{"formula": "imiterite (Ag2HgS2)", "sg": "P21/c", "xc": "r2SCAN", "volume of the conventional unit cell (10 atoms) [Å³]": 207.5, "volume per atom [Å³]": 20.75}